With r²SCAN, we obtain for In1 Ru2 Ta1 (space group Fm-3m) (elements: metals) a formation energy E_f of the most favorable swap defect between two different elements of 0.66 eV. With r²SCAN, we obtain for ordered Fe₃Ge₀.₅Si₀.₅ (space group P4/mmm) a formation energy E_f of the most favorable swap defect between two different elements of 0.03 eV. Calculations on O6 Ru1 Sr4 (space group R-3c) with r²SCAN yield a formation energy E_f of the most favorable swap defect between two different elements of 3.02 eV. With r²SCAN, we obtain for Ac1 Cu1 Se2 (space group P2₁/c) (elements: metals) (remark: another defect is cheaper) a formation energy E_f of the most favorable swap defect between two different elements of 3.68 eV. Calculations on LaCuZnP2 (space group P3m1) (elements: metals) with r²SCAN yield a formation energy E_f of the most favorable swap defect between two different elements of -0.01 eV. Calculations on Ge2 Ir3 La1 (space group Imma) (elements: metals) with r²SCAN yield a formation energy E_f of the most favorable swap defect between two different elements of 2.97 eV. Calculations on NaTaTe2 (space group P31m) with r2SCAN+rVV10 yield a formation energy E_f of the most favorable swap defect between two different elements of 3.56 eV. With r²SCAN, we obtain for Al1 In2 Zr3 (space group P4/mmm) a formation energy E_f of the most favorable swap defect between two different elements of 0.26 eV.